When monoclinic C<sub>15</sub>H<sub>9</sub>ClO (space group #4) is calculated with r2SCAN+rVV10, the elastic constant (C46) is 3.6 GPa. When monoclinic Ba<sub>2</sub>PtIn<sub>3</sub> (space group #8) is calculated with r²SCAN, the elastic constant (C11) is 46.9 GPa, the elastic constant (C12) is 31.9 GPa, the elastic constant (C13) is 23.1 GPa, the elastic constant (C22) is 80.3 GPa, the elastic constant (C23) is 33.3 GPa and the elastic constant (C33) is 69.5 GPa. We ran r2SCAN+U on monoclinic BaNiRu<sub>2</sub>O<sub>8</sub> (space group #12) and found that its elastic constant (C11) is 55.5 GPa, its elastic constant (C12) is 23.4 GPa, its elastic constant (C13) is 19.8 GPa, its elastic constant (C22) is 118 GPa, its elastic constant (C23) is 47.8 GPa and its elastic constant (C33) is 82.1 GPa. When tetragonal YB<sub>4</sub> (space group #127) is calculated with r²SCAN, the elastic constant (C11) is 464 GPa, the elastic constant (C12) is 75.7 GPa, the elastic constant (C13) is 29.9 GPa, the elastic constant (C33) is 455 GPa, the elastic constant (C44) is 110 GPa and the elastic constant (C66) is 138 GPa. We ran r²SCAN on monoclinic CsIn<sub>5</sub>S<sub>8</sub> (space group #12) and found that its elastic constant (C44) is 15.6 GPa, its elastic constant (C55) is 13.4 GPa, its elastic constant (C66) is 1.0 GPa, its elastic constant (C15) is -1.7 GPa, its elastic constant (C25) is 2.5 GPa and its elastic constant (C35) is 4.0 GPa. When Cu3In2(PO4)4 (space group P21/c) is calculated with r²SCAN, the elastic constant (C11) is 154 GPa, the elastic constant (C12) is 83.7 GPa, the elastic constant (C13) is 34.8 GPa, the elastic constant (C22) is 205 GPa, the elastic constant (C23) is 71.4 GPa and the elastic constant (C33) is 153 GPa. We ran r²SCAN on ZrAsS (space group Immm) and found that its elastic constant (C11) is 175 GPa, its elastic constant (C12) is 39.6 GPa, its elastic constant (C13) is 67.9 GPa, its elastic constant (C22) is 299 GPa, its elastic constant (C23) is 52.6 GPa and its elastic constant (C33) is 187 GPa. We ran r²SCAN on Nb2Ni2GeSi (space group Pmc21) and found that its elastic constant (C44) is 76.0 GPa, its elastic constant (C55) is 94.1 GPa and its elastic constant (C66) is 127 GPa. We ran r²SCAN on BaRhAl9 (space group P63/mmc) and found that its elastic constant (C11) is 98.4 GPa, its elastic constant (C12) is 51.5 GPa, its elastic constant (C13) is 60.0 GPa, its elastic constant (C33) is 175 GPa and its elastic constant (C44) is 57.0 GPa. When MnInCr2O6 (space group P1) is calculated with r2SCAN+U, the elastic constant (C44) is 94.6 GPa, the elastic constant (C55) is 114 GPa, the elastic constant (C66) is 91.4 GPa, the elastic constant (C14) is -18.8 GPa, the elastic constant (C15) is -3.0 GPa and the elastic constant (C16) is 14.3 GPa. When monoclinic C<sub>5</sub>H<sub>8</sub>N<sub>4</sub>O<sub>3</sub> (space group #4) is calculated with r2SCAN+rVV10, the elastic constant (C44) is 6.4 GPa, the elastic constant (C55) is 3.0 GPa, the elastic constant (C66) is 5.1 GPa, the elastic constant (C15) is -1.2 GPa, the elastic constant (C25) is 2.1 GPa and the elastic constant (C35) is 3.7 GPa. When hexagonal MgTi<sub>4</sub>InN<sub>2</sub> (space group #187) is calculated with r²SCAN, the elastic constant (C11) is 250 GPa, the elastic constant (C12) is 49.3 GPa, the elastic constant (C13) is 72.9 GPa, the elastic constant (C33) is 235 GPa and the elastic constant (C44) is 81.3 GPa.